DFT results

Q: What does HSE06 give for In15SbO24 in R3?
A: The magnetization M is 0.00 Bohr magnetons per atom.

Q: What does r2SCAN give for MnPdAl2 in P4/mmm?
A: The density of states within about 0.2 eV of the Fermi energy is 0.446 states/eV per atom, the mean Fermi velocity ⟨v_F⟩ is 5.025 10⁵ m/s, the DOS spin polarization near E_F is 12.76 % and the largest on-site spin moment is 2.813 μB.

Q: What does PBEsol give for Mg2NiAl in P63/mmc?
A: The density of states within about 0.2 eV of the Fermi energy is 0.351 states/eV per atom.

Q: What does r2SCAN give for MgY2HfO6 in R-3?
A: The lowest zone-center optical phonon frequency (negative if imaginary) is 119.4 1/cm, the lattice thermal conductivity (κ_xx + κ_yy + κ_zz)/3 at 300 K is 3.677 W m-1 K-1, the basal-plane (⊥ c) lattice thermal conductivity at T = 300 K is 4.453 W m-1 K-1, the lattice thermal conductivity in the c direction at 300 K is 2.126 W m-1 K-1 and the isotopically pure lattice thermal conductivity κ_pure at 300 K, averaged over x, y and z is 3.682 W m-1 K-1.

Q: What does r2SCAN give for LaVOTe2 in C2/m?
A: The total spin mag. moment incl. SO coupling is 2.23 μB per formula unit.

Task: estimate the r2SCAN result for U5Mo10B24 in Pmmn.
Answer: number of 2p electrons per boron atom in filled states 2.3 and E_F-referenced center of mass of the occupied B 2p partial DOS -4.84 eV

Task: estimate the r2SCAN result for Ni7Pd3 in C2/m.
Answer: shear modulus 80 GPa

Q: What does WC give for Hf6AlGaN2 in Amm2 (ε_[001] = +1.6%, uniaxial)?
A: The density of states within about 0.2 eV of the Fermi energy is 0.482 states/eV per atom.

Task: estimate the r²SCAN+rVV10 result for the (001) surface of BiS2 in C2/m (ending in S over S and Bi).
Answer: outward relaxation of surface S atoms relative to the slab center 0.05 Å

Q: What does r2SCAN give for a random alloy of Al0.5Zr0.5B2 in P6/mmm?
A: The formation energy is -0.47 eV per atom.

Task: estimate the HSE06 + SOC result for the junction between AlP1−xSbx (x = 0.3125) and Ge, pseudomorphic on GaAs(110) (remark: this method failed a lab check: barrier for electrons).
Answer: conduction-band offset (Ge minus AlP0.6875Sb0.3125) 0.175 eV

Q: What does HSE06 give for LiCdInO3 in P21/m?
A: The theoretical lowest direct bandgap is 2.57 eV and the theoretical energy gap including spin-orbit interaction is 2.52 eV.

Q: What does r2SCAN give for Cu2CoGeS4 in I-42m?
A: The number of 3d electrons per copper atom in filled states is 9.7, the normalized first moment of the occupied Cu 3d projected density of states about the VBM is -2.11 eV, the number of 3d electrons per cobalt atom in filled states is 7.5, the normalized first moment of the occupied Co 3d projected density of states about the VBM is -2.85 eV, the number of 4s electrons per germanium atom in filled states is 1.3 and the normalized first moment of the occupied Ge 4s projected density of states about the VBM is -10.76 eV.

Q: What does r²SCAN shifted to the HSE06 gap give for Lu2Si2O7 in C2/m?
A: The RI at 589 nm (3° from the c axis) is 1.72, the b-axis refractive index at 589 nm is 1.76 and the n(589 nm) nearly ⊥ bc is 1.77.
As measured, Lu2Si2O7 (C2/m) has a refractive index of 1.74 (Ce-doped).

Task: estimate the HSE06 + SOC result for the junction between AlxGa1−xP (x = 0.8125) and InxAl1−xP (x = 0.0625), pseudomorphic on AlP(110).
Answer: conduction-band offset (In0.0625Al0.9375P minus Al0.8125Ga0.1875P) -0.089 eV, valence-band offset (Al0.8125Ga0.1875P minus In0.0625Al0.9375P) 0.021 eV, theoretical energy gap of Al0.8125Ga0.1875P 2.245 eV and theoretical energy gap of In0.0625Al0.9375P 2.177 eV

Q: What does r2SCAN give for beta-CdC2O4?
A: The high-frequency dielectric constant ε_∞ is 2.97, the ε_ion is 3.82, the index of refraction is 1.72, the birefringence δ is 0.254, the below-bandgap Fresnel reflectance is 0.070 and the electronic polarizability is 7.80 Å³ per formula unit.